Within r²SCAN+rVV10, Bi2Te3 in R3m (at 600 K) is found to have a cubic forces at classical thermal displacements percent of harmonic of 29, a four phonon percent of heat carrying phonons scattering of 14 and a tunnelling percent of conductivity of 10. Bi<sub>2</sub>Cs<sub>8</sub>S in Immm, No. 71 was studied in r²SCAN+rVV10, where its energy of formation equals -0.72 eV per atom.